Computed values

monoclinic HfSnS<sub>3</sub>Se (Cm), uniaxial strain ε = -0.8% along [010]; r²SCAN+D3(BJ); maximum first-shell bond length around selenium: 2.682 Å; average transverse strain: 0.183 %